r²SCAN predicts that SrMg4Au2 (space group #136) has a N(EF) of 0.39 per eV per atom.

r²SCAN predicts that PdPtB (space group #31) has a N(EF) of 0.26 per eV per atom.

r²SCAN gives MoMn2B4 (space group #71) a N(EF) of 0.32 per eV per atom.

r²SCAN predicts that V3Co3Pt2 (space group #47) has a N(EF) of 0.76 per eV per atom.

r²SCAN predicts that Sc6Ge2As3Te (space group #12) has a N(EF) of 0.29 per eV per atom.

r²SCAN gives SrZrPd2 (space group #123) a N(EF) of 0.59 per eV per atom.

r²SCAN+U gives Sr2CoO4 (space group C2/m) a N(EF) of 0.047 per eV per atom.

r²SCAN predicts that Ti4AuC2 (space group #63) has a N(EF) of 0.50 per eV per atom.

r²SCAN+rVV10 gives SiAsPo3 (space group #148) a N(EF) of 0.001 per eV per atom.

r²SCAN+rVV10 gives ZrCl (space group R-3m) a N(EF) of 0.23 per eV per atom.

r²SCAN gives SrRuGa6 (space group #123) a N(EF) of 0.40 per eV per atom.

r²SCAN predicts that ZrTi2Ni2Pd2As4 (space group #6) has a N(EF) of 0.13 per eV per atom.

r²SCAN gives Hf2RhPt (space group #63) a N(EF) of 0.43 per eV per atom.

r²SCAN gives Lu2TlC (space group P63/mmc) a N(EF) of 0.38 per eV per atom.

r²SCAN gives HfZrTiNi2Pd2As4 (space group #6) a N(EF) of 0.10 per eV per atom.

r²SCAN predicts that VPd2Au2 (space group I4/mmm) has a N(EF) of 0.71 per eV per atom.

r²SCAN+rVV10 gives Ba2SnSbTe5 (space group #36) a N(EF) of 0.24 per eV per atom.

r²SCAN predicts that Ti2GaB2 (space group #65) has a N(EF) of 0.32 per eV per atom.

r²SCAN gives Ca2Pd9Sn3 (space group #63) a N(EF) of 0.42 per eV per atom.

r²SCAN gives Y4AuGe8 (space group #25) a N(EF) of 0.27 per eV per atom.

r²SCAN predicts that Sc4Ga3Sn (space group #25) has a N(EF) of 0.79 per eV per atom.

r²SCAN+rVV10 gives YScBiTe (space group #160) a N(EF) of 0.37 per eV per atom.

r²SCAN predicts that Ta3Mn2Rh (space group #123) has a N(EF) of 0.58 per eV per atom.

r²SCAN predicts that LaRuGe (space group #139) has a N(EF) of 0.30 per eV per atom.